First-principles data

Formula & Symmetry & System & Functional & Result \\
\hline
CoPd5Pb2Bi2Se4 & P1 & double counting: fixed, bands: pbesol, kelvin: 600 & PBEsol+DMFT at 600 K with a fixed double counting & magnetic ions' share of the states at the poorer edge of the gap by DMFT, taken as 0 if there is no gap or a wide band sets it 0.00 % \\
FeCo$_{3}$Al$_{2}$ & P$\bar{3}$m1, #164 & double counting: fixed, bands: pbesol, kelvin: 600 & PBEsol+DMFT at 600 K with a fixed double counting & magnetic ions' share of the states at the poorer edge of the gap by DMFT, taken as 0 if there is no gap or a wide band sets it 0.00 %; mean lasting moment of the Fe atoms by DMFT 2.53 μB \\
Fe$_{3}$Co$_{5}$ & Cmmm, #65 & - & r²SCAN+DMFT at 600 K with a fixed double counting & magnetic ions' share of the states at the poorer edge of the gap by DMFT, taken as 0 if there is no gap or a wide band sets it 0.00 % \\
TcNi & P4/mmm, #123 & double counting: fixed, kelvin: 600 & r²SCAN+DMFT at 600 K with a fixed double counting & magnetic ions' share of the states at the poorer edge of the gap by DMFT, taken as 0 if there is no gap or a wide band sets it 0.00 % \\
NbMnAs & Pnma, #62 & double counting: fixed, bands: pbesol, kelvin: 600 & PBEsol+DMFT at 600 K with a fixed double counting & magnetic ions' share of the states at the poorer edge of the gap by DMFT, taken as 0 if there is no gap or a wide band sets it 0.00 % \\
Lu$_{6}$Co$_{19}$Ru$_{4}$ & F$\bar{4}$3m, #216 & double counting: fixed, kelvin: 600 & PBEsol+DMFT at 600 K with a fixed double counting & magnetic ions' share of the states at the poorer edge of the gap by DMFT, taken as 0 if there is no gap or a wide band sets it 0.00 % \\
CoSbAs & P21/c & - & PBEsol+DMFT at 600 K with a fixed double counting & magnetic ions' share of the states at the poorer edge of the gap by DMFT, taken as 0 if there is no gap or a wide band sets it 0.00 % \\
Hf3Co4Pd2In3 & I4/mmm & double counting: fixed, bands: r2scan, kelvin: 600 & r²SCAN+DMFT at 600 K with a fixed double counting & magnetic ions' share of the states at the poorer edge of the gap by DMFT, taken as 0 if there is no gap or a wide band sets it 0.00 % \\
Ta$_{8}$Mn$_{7}$In$_{5}$ & P4/mmm, #123 & double counting: fixed, bands: pbesol, kelvin: 600 & PBEsol+DMFT at 600 K with a fixed double counting & magnetic ions' share of the states at the poorer edge of the gap by DMFT, taken as 0 if there is no gap or a wide band sets it 0.00 % \\
Fe$_{2}$CuAl$_{2}$ & I4/mmm, #139 & double counting: fixed, bands: pbesol, kelvin: 600 & PBEsol+DMFT at 600 K with a fixed double counting & magnetic ions' share of the states at the poorer edge of the gap by DMFT, taken as 0 if there is no gap or a wide band sets it 0.00 % \\
Zr$_{6}$FeGa$_{2}$ & P$\bar{6}$2m, #189 & - & r²SCAN+DMFT at 600 K with a fixed double counting & magnetic ions' share of the states at the poorer edge of the gap by DMFT, taken as 0 if there is no gap or a wide band sets it 0.00 % \\
GdNiO$_{3}$ & Pnma, #62 & - & r²SCAN+DMFT at 600 K & magnetic ions' share of the states at the poorer edge of the gap by DMFT, taken as 0 if there is no gap or a wide band sets it 0.00 % \\
Ca$_{3}$Ti$_{2}$VN$_{6}$ & P$\bar{3}$m1, #164 & double counting: fixed, bands: pbesol, kelvin: 600 & PBEsol+DMFT at 600 K with a fixed double counting & magnetic ions' share of the states at the poorer edge of the gap by DMFT, taken as 0 if there is no gap or a wide band sets it 0.00 % \\
MnBe3 & R-3m & - & PBEsol+DMFT at 600 K with a fixed double counting & magnetic ions' share of the states at the poorer edge of the gap by DMFT, taken as 0 if there is no gap or a wide band sets it 0.00 %; mean lasting moment of the Mn atoms by DMFT 1.78 μB \\
orthorhombic Mn$_{2}$B & - & - & PBEsol+DMFT at 600 K with a fixed double counting & magnetic ions' share of the states at the poorer edge of the gap by DMFT, taken as 0 if there is no gap or a wide band sets it 0.00 % \\
LiFe$_{4}$N$_{4}$ & I4/m, #87 & double counting: fixed, bands: r2scan, kelvin: 600 & r²SCAN+DMFT at 600 K with a fixed double counting & magnetic ions' share of the states at the poorer edge of the gap by DMFT, taken as 0 if there is no gap or a wide band sets it 0.00 % \\